{"formula": "LiMg₂Ga", "sg": "Fm3̄m", "case": "conduction-band electrons", "xc": "HSE06 with spin–orbit coupling", "thermoelectric power at 300 K and a carrier density of 1e+18 cm⁻³ [μV K⁻¹]": -4, "thermoelectric power at 300 K and a carrier density of 1e+19 cm⁻³ [μV K⁻¹]": -4, "thermoelectric power at 300 K and a carrier density of 1e+20 cm⁻³ [μV K⁻¹]": -4, "thermoelectric power at 300 K and a carrier density of 1e+21 cm⁻³ [μV K⁻¹]": -7}
{"formula": "Ta₃Se₂", "sg": "Aem2", "xc": "r2SCAN+rVV10", "calculated SOC-corrected minimum direct gap [eV]": 0.13}
{"formula": "Ba4Sb2N", "sg": "I4/mmm", "xc": "r2SCAN+rVV10", "DOS at the Fermi level [per eV per atom]": 0.45}
{"formula": "Tl₄Bi", "sg": "R3̄m", "xc": "r2SCAN meta-GGA", "modulus of elasticity in shear [GPa]": 4, "modulus of elasticity in tension [GPa]": 11}
{"formula": "Cu₂Au₄AlSb", "sg": "R3̄m", "xc": "r2SCAN meta-GGA", "nearest-neighbour Au–Al distance [Å]": 2.67, "nearest-neighbour Cu–Au distance [Å]": 2.67, "nearest-neighbour Au–Sb distance [Å]": 2.93}
{"formula": "AgPbCuO₄", "sg": "Imma", "xc": "r2SCAN shifted to the HSE06 gap", "n(0)": 3.09, "high-frequency dielectric constant": 9.53, "n at 589 nm": 3.06, "long-wavelength birefringence": 1.026, "Δn at 589 nm": 1.554, "optical absorption edge at 1 μm⁻¹ (direct transitions only) [eV]": 1.38}
{"formula": "Na₂ThAs₂", "sg": "P3̄m1", "xc": "MACE-MPA-0 (machine-learned potential)", "remark": "without LO-TO splitting", "highest optical phonon frequency at Γ [cm-1]": 191}
{"formula": "LaCo₆Si₄", "sg": "P6̄m2", "xc": "r2SCAN meta-GGA", "bulk modulus K [GPa]": 171}
{"formula": "ilmenite-type ZnSnO3", "sg": "R-3", "xc": "r2SCAN meta-GGA", "highest longitudinal-optic (LO) polar mode frequency [cm-1]": 649}
{"formula": "AgInSe₂ (AISe)", "sg": "R3m", "xc": "AM05", "remark": "doubtful: it includes the strain energy of another functional's geometry", "E_form [eV atom⁻¹]": -0.3, "expt.": "AgInSe2 (I-42d): formation enthalpy -241.8 kJ/mol"}
{"formula": "VPd₆Au", "sg": "P4/mmm", "xc": "r2SCAN meta-GGA", "largest on-site spin moment (sphere-integrated) [μ_B]": 1.30}
{"formula": "MgZnCo₄S₈", "sg": "F4̄3m", "xc": "r2SCAN meta-GGA", "modulus of elasticity in shear [GPa]": 53.1, "modulus of elasticity in tension [GPa]": 137, "Poisson ratio": 0.29, "crystallographic density Dx [g/cm3]": 4.27, "bulk modulus of elasticity [GPa]": 111, "universal elastic anisotropy (AU)": 0.38}
{"formula": "Ti₄Ru", "sg": "I4/m", "case": "on the lattice of Zr4Ru", "xc": "r2SCAN meta-GGA", "frequency of the lowest Γ-point optical mode (negative values denote imaginary frequencies) [cm-1]": 33.31}
{"formula": "Mo₂BC (molybdenum boron carbide)", "sg": "Cmcm", "xc": "HSE06 hybrid DFT", "modulus of elasticity in shear (isotropic) [GPa]": 214, "tensile modulus (isotropic) [GPa]": 535, "polycrystalline Poisson's ratio ν": 0.249, "C11 [GPa]": 605, "C12 [GPa]": 224, "C13 [GPa]": 230, "expt.": "Young's modulus 460 GPa (orthorhombic)"}
{"formula": "A15 Ti₃Au", "xc": "r2SCAN meta-GGA", "calculated bandgap energy [eV]": 0.0, "expt.": "band gap 0 eV (A15, a metal, no gap)"}
{"formula": "Ba₂VN₃", "sg": "Cmce", "xc": "r2SCAN meta-GGA", "distance to the convex hull [meV atom⁻¹]": 0.0, "cohesive energy of the solid [eV atom⁻¹]": 5.15, "crystallographic density Dx [g/cm3]": 5.52}
{"formula": "Ca3Ni2As4", "sg": "C2/m", "xc": "r2SCAN meta-GGA", "average volume per atom [Å³/atom]": 20}
{"formula": "Y₃Ni₃Al", "sg": "Cmcm", "xc": "r2SCAN meta-GGA", "second-order elastic constant C11 [GPa]": 125, "second-order elastic constant C12 [GPa]": 79.2, "second-order elastic constant C13 [GPa]": 91.3, "second-order elastic constant C22 [GPa]": 110, "second-order elastic constant C23 [GPa]": 69.1, "second-order elastic constant C33 [GPa]": 105}
{"formula": "MgCo₄Al₈", "sg": "I4/mmm", "xc": "r2SCAN meta-GGA", "plasma frequency ωp [eV]": 3.39, "Fermi velocity vF (rms) [×10⁵ m/s]": 3.78, "electrical resistivity times electron MFP [×10⁻¹⁶ Ω m²]": 18.0, "minimum plasma frequency [eV]": 3.09, "plasma frequency along the direction where it is highest [eV]": 3.53, "best-axis ρλ [×10⁻¹⁶ Ω m²]": 17.0}
{"formula": "LaYRu₂Ga₂", "sg": "P3̄m1", "xc": "r2SCAN meta-GGA", "Vzz(Ru) [×10²¹ V/m²]": 7.76, "(Vxx − Vyy)/Vzz at the Ru site": 0.00, "Ru NQCC (absolute value) [MHz]": 86.3, "highest ν_NQR(Ru) [MHz]": 25.9, "Vzz(Ga) [×10²¹ V/m²]": 13.9, "(Vxx − Vyy)/Vzz at the Ga site": 0.00}
{"formula": "Ti5PtSb2", "sg": "I4/mcm", "xc": "r2SCAN meta-GGA", "total spin magnetization with SOC [μB per formula unit]": 1.79}
{"formula": "ordered EuIn₁.₅Al₀.₅", "sg": "P3m1", "case": "(0001) surface", "xc": "RPBE", "DFT-RPBE adsorption energy Ead of molecularly adsorbed N₂ [eV]": -0.31}
{"formula": "Rb₄NaInLi₂Te₄", "sg": "I4̄2m", "xc": "r2SCAN meta-GGA", "average volume per atom [Å³/atom]": 37}
{"formula": "Ba₂Ag₅In₅", "sg": "Pmmm", "xc": "r2SCAN meta-GGA", "free-carrier plasma energy without interband screening [eV]": 4.34, "minimum Drude plasma frequency over polarization directions [eV]": 3.46, "first (lowest) plasmon energy [eV]": 9.38, "Q_LSP (−ε′/ε″) at 633 nm": 0.54, "solar absorptance of an opaque sample [%]": 32, "luminous transmittance of a 10 nm thick film [%]": 26}
{"formula": "La2RhSe", "sg": "R-3m", "xc": "r2SCAN+rVV10", "average QTAIM charge of La [e]": 1.51, "average QTAIM charge of Rh [e]": -1.68, "average QTAIM charge of Se [e]": -1.35}
{"formula": "LuPd₂Si", "sg": "Pnma", "xc": "r2SCAN meta-GGA", "ρλ along the worst axis [×10⁻¹⁶ Ω m²]": 43.4}
{"formula": "RbAgO2", "sg": "Pmmm", "case": "on the lattice of KAgO2", "xc": "HSE06 hybrid DFT", "frequency of the lowest Γ-point optical mode (negative values denote imaginary frequencies) [cm-1]": 85.44}
{"formula": "BaZnF4", "sg": "Cmc21", "case": "Y on Ba's site, in the growth that favours it most", "xc": "r2SCAN with HSE06 band edges", "E_form (EF at midgap) [eV]": 0.05}
{"formula": "MgZr₂Rh₄Zn", "sg": "R3̄m", "xc": "r2SCAN meta-GGA", "ρλ along the worst axis [×10⁻¹⁶ Ω m²]": 28.0}
{"formula": "TaNb2Au", "sg": "Cmmm", "case": "gap: HSE06", "xc": "Meep, on r2SCAN", "two-pitch best-focus delta of the mask [nm]": 10.5, "dense-line contrast of the mask [%]": 91.4}
{"formula": "SrIrGaSn", "sg": "R3m", "xc": "r2SCAN meta-GGA", "mean Bader atomic volume of strontium [Å³]": 20.2, "mean Bader atomic volume of iridium [Å³]": 28.8, "mean Bader atomic volume of gallium [Å³]": 18.4, "mean Bader atomic volume of tin [Å³]": 29.0}
{"formula": "Li₂BaHfS₄", "sg": "I4̄2m", "xc": "r2SCAN meta-GGA", "average QTAIM charge of Li [e]": 0.90, "average QTAIM charge of Ba [e]": 1.52, "average QTAIM charge of Hf [e]": 2.16, "average QTAIM charge of S [e]": -1.37}